Simulation summary

compound	symmetry	system	functional	surface energy γ [J m⁻²]
Re2NbTa2(1 1 2) slab	I4/mmm, No. 139	-	r²SCAN	3.46
LiCuTe	F-43m	(100) surface	r2SCAN+rVV10	0.77
Zn2GeAs3(0 1 0) slab	Cc, No. 9	top layer half a plane of Zn2As2, then ZnGeAs2	r²SCAN	0.75
C15 W2Zr(1 0 0) slab	-	-	GGA-PBEsol	3.38